DFT results

r²SCAN predicts that SrPdCuZn2 (Imm2) has a unscreened plasma energy of free electrons of 5.57 eV, a least unscreened plasma energy over polarisations of 4.48 eV, a lowest plasmon of 10.70 eV, a plasmonic quality −ε1/ε2 at 633 nm of 1.1, a sunlight absorbed by an opaque piece of 29 % and a daylight through a 10 nm film of 36 %.
GAM gives Cd6Mg2Se5Te3 (P3m1) a volume of 33.2 Å³ per atom.
MACE-MPA-0+D3(BJ) (machine-learned potential) predicts that a sheet of InSb5Se4Te5 (Cm) (2 layers) has a cleavage energy of 0.42 J/m².
r²SCAN predicts that La2Ni15Rh2 (R-3m) has a site moments (La) of -0.11 μB and a site moments (Rh) of 0.66 μB.
r2SCAN+rVV10 gives amorphous SiC1.941 (density 2.555 g/cm³) (remark: a learned potential made the glass) a Young's modulus of 229.008 GPa, a mean coordination of 3.567, a mean bond length of 1.794 Å, a formation energy of 0.460 eV/atom and a pressure of -3.067 GPa.
r2SCAN-L gives Pd3Ni3GeSi5 (P4mm) a density of states within about 0.4 eV of the Fermi level of 0.304 states/eV per atom.
r²SCAN gives Nb2Co2Al (P4/mbm) a states at the Fermi level of 0.48 per eV per atom.
HSE06 gives a Mg4ZnSe5(100) slab (I-4m2) (6.2 Å thick film) a calculated band gap of 3.25 eV.
r²SCAN gives LuPtGa (Pnma) a reflectance (450 nm) of 40 %, a reflectance (550 nm) of 45 %, a reflectance (633 nm) of 49 % and a reflectance (650 nm) of 50 %.
r2SCAN+DMFT at 600 K with a fixed double counting, paramagnetic predicts that MnTi3N4 (Pm-3m) (double counting: fixed, bands: r2scan, kelvin: 600) has a paramagnet's gap by DMFT of 0.0 eV, a paramagnet's largest lasting local moment along one axis by DMFT of 0.60 μB and a largest instantaneous local moment along one axis by DMFT of 1.50 μB.
r²SCAN gives a SrPdWO6(11-22) slab (P312) (terminated by O over 2 O) a filled surface states above valence top of 0.40 eV, an empty surface states below conduction bottom of 1.27 eV and a tensile surface stress averaged over directions of 0.9 N/m.
r²SCAN gives NaLi2AsO4 (Pmn21) (at T = 300 K) a lattice thermal conductivity of 5.8 W/(m K), an isotopically pure lattice thermal conductivity of 5.9 W/(m K), a lattice thermal conductivity in 100 nm grains of 4.2 W/(m K), a lattice thermal diffusivity of 2.2 mm²/s, an isochoric heat capacity of 2.66 MJ/(m³ K) and a heat capacity weighted anharmonic linewidth percent of frequency of 2.4.
r²SCAN predicts that a CuAuF4(011) slab (P-1) (terminated by half a layer of Cu over F) has an outer atoms move out from slab middle (Cu) of -0.81 Å.
r²SCAN gives Ag4GaAl7 (P-3m1) a colour CIELAB (L*) of 91, a colour CIELAB (a*) of 1, a colour CIELAB (b*) of 2 and a colour CIELAB (C*) of 3.
r2SCAN+rVV10 gives a Ni4GaGe(102) slab (Pmc21) (spin-restricted) a surface energy of 1.97 J/m².
HSE06 gives a SrSbS2I(110) slab (P21/m) (8.4 Å thick film) a surface electron affinity of 3.65 eV.